Computed values

HSE06 predicts that Sb on Si's site next to a vacancy of Ge in zinc-blende SiGe (F-43m) (an ordered alloy) (remark: Sb_Si–v_Ge(+1) can rearrange into a lower defect; Sb_Si–v_Ge(0) can rearrange into a lower defect; Sb_Si–v_Ge can rearrange into a lower defect; at or just beyond a band edge in HSE06) has a transition level ε(+/0) measured from the VBM of 0.00 eV and a transition level ε(+/0) measured down from the CBM of 1.09 eV.

r2SCAN predicts that RbRhS₂ (P-3m1) has a density ρ of 4.908 g/cm^3, a ⟨dNN⟩ of 2.632 Å, an a-axis length of 3.680 Å, a lattice constant c of 7.285 Å and a mean distance between the rubidium site and the 8 closest atoms of 3.363 Å.

HSE06 predicts that Ga₃NAs₂ (P3m1) (+2.4% biaxial strain in the (10-10) plane) has a calculated energy gap of 0.0 eV.

r2SCAN+rVV10 gives Mo₂TaSe₂Te₄ (P3m1) a density ρ of 7.594 g/cm^3, a ⟨dNN⟩ of 2.682 Å, an a-axis length of 3.511 Å, a lattice constant c of 21.32 Å and a mean distance between the tantalum site and the 6 closest atoms of 2.611 Å.